Calculated properties

At the r²SCAN level, Zr$_2$GaC (#166) shows a per-atom electron population of the occupied C(2p) states of 3.3 and a DOS-weighted average of E − E$_F$ over occupied C 2p states of -3.19 eV.
At the r²SCAN level, Gd3Ru2Ge3 (Cmcm) shows a per-atom electron population of the occupied Ge(4s) states of 1.3, a DOS-weighted average of E − E$_F$ over occupied Ge 4s states of -8.83 eV, a per-atom electron population of the occupied Ge(4p) states of 2.8 and a DOS-weighted average of E − E$_F$ over occupied Ge 4p states of -2.83 eV.
At the r2SCAN+rVV10 level, Sr$_2$CdSbP (#36) shows a per-atom electron population of the occupied P(3p) states of 4.8 and a P 3p-band center vs. VBM (occupied states) of -1.91 eV.
According to r²SCAN, TlY$_2$AgS$_4$ (#63) has a per-atom electron population of the occupied Tl(6s) states of 1.9, a Tl 6s-band center vs. VBM (occupied states) of -4.40 eV, a per-atom electron population of the occupied Tl(6p) states of 0.9, a per-atom electron population of the occupied Ag(4d) states of 9.7, an Ag 4d-band center vs. VBM (occupied states) of -4.09 eV and a per-atom electron population of the occupied Y(4d) states of 1.7.
At the r²SCAN level, SrPd$_2$Al$_9$ (#141) shows a per-atom electron population of the occupied Pd(4d) states of 9.3, a DOS-weighted average of E − E$_F$ over occupied Pd 4d states of -4.64 eV, a per-atom electron population of the occupied Al(3p) states of 2.2 and a DOS-weighted average of E − E$_F$ over occupied Al 3p states of -4.12 eV.
According to r²SCAN, NaPbAlF$_6$ (#163) has a per-atom electron population of the occupied F(2p) states of 5.7 and a F 2p-band center vs. VBM (occupied states) of -2.58 eV.
At the r²SCAN level, Zr2Pd3Pt4 (C2/m) shows a per-atom electron population of the occupied Zr(4d) states of 2.8, a DOS-weighted average of E − E$_F$ over occupied Zr 4d states of -3.30 eV, a per-atom electron population of the occupied Pd(4d) states of 9.3, a DOS-weighted average of E − E$_F$ over occupied Pd 4d states of -3.08 eV, a per-atom electron population of the occupied Pt(5d) states of 9.0 and a DOS-weighted average of E − E$_F$ over occupied Pt 5d states of -3.39 eV.
At the r²SCAN level, Na$_2$Cu$_2$Zr$_3$S$_8$ (#12) shows a per-atom electron population of the occupied Cu(3d) states of 9.6, a Cu 3d-band center vs. VBM (occupied states) of -2.48 eV, a per-atom electron population of the occupied Zr(4d) states of 2.7, a per-atom electron population of the occupied S(3p) states of 4.8 and a S 3p-band center vs. VBM (occupied states) of -3.09 eV.
According to r²SCAN, Cu2CoGeSe4 (I-42m) has a per-atom electron population of the occupied Ge(4p) states of 2.2, a per-atom electron population of the occupied Se(4p) states of 4.7 and a Se 4p-band center vs. VBM (occupied states) of -3.82 eV.
At the r²SCAN level, Mg$_6$ZrS$_8$ (#225) shows a per-atom electron population of the occupied Zr(4d) states of 2.6, a per-atom electron population of the occupied S(3p) states of 5.3 and a S 3p-band center vs. VBM (occupied states) of -2.12 eV.
According to r2SCAN+U, mawbyite (PbFe$_2$(AsO$_4$)$_2$(OH)$_2$) has a per-atom electron population of the occupied Pb(6s) states of 1.9, a Pb 6s-band center vs. VBM (occupied states) of -5.16 eV, a per-atom electron population of the occupied Pb(6p) states of 0.8, a Pb 6p-band center vs. VBM (occupied states) of -3.32 eV, a per-atom electron population of the occupied Fe(3d) states of 5.6 and a Fe 3d-band center vs. VBM (occupied states) of -6.04 eV.
At the r2SCAN+rVV10 level, CsK$_2$InBr$_6$ (#146) shows a per-atom electron population of the occupied In(5p) states of 1.5, a per-atom electron population of the occupied Br(4p) states of 5.6 and a Br 4p-band center vs. VBM (occupied states) of -0.80 eV.
According to r²SCAN, CaP3 (C2/m) has a per-atom electron population of the occupied P(3p) states of 3.8 and a P 3p-band center vs. VBM (occupied states) of -3.63 eV.
According to r2SCAN+rVV10, Cs$_2$AgAsSe$_4$ (#2) has a per-atom electron population of the occupied Cs(5p) states of 6.0, a Cs 5p-band center vs. VBM (occupied states) of -8.06 eV, a per-atom electron population of the occupied Ag(4d) states of 9.8, an Ag 4d-band center vs. VBM (occupied states) of -3.03 eV, a per-atom electron population of the occupied As(4s) states of 1.5 and an As 4s-band center vs. VBM (occupied states) of -12.36 eV.
According to r²SCAN, CeRuAsO (P4/nmm) has a per-atom electron population of the occupied Ce(5d) states of 1.5, a DOS-weighted average of E − E$_F$ over occupied Ce 5d states of -4.46 eV, a per-atom electron population of the occupied Ce(4f) states of 1.1, a DOS-weighted average of E − E$_F$ over occupied Ce 4f states of -0.94 eV, a per-atom electron population of the occupied Ru(4d) states of 7.5 and a DOS-weighted average of E − E$_F$ over occupied Ru 4d states of -2.44 eV.
According to r²SCAN, LaY$_2$Mg$_3$ (#123) has a per-atom electron population of the occupied La(5d) states of 2.8, a DOS-weighted average of E − E$_F$ over occupied La 5d states of -1.08 eV, a per-atom electron population of the occupied La(4f) states of 0.1, a DOS-weighted average of E − E$_F$ over occupied La 4f states of -0.60 eV, a per-atom electron population of the occupied Y(4d) states of 2.4 and a DOS-weighted average of E − E$_F$ over occupied Y 4d states of -1.07 eV.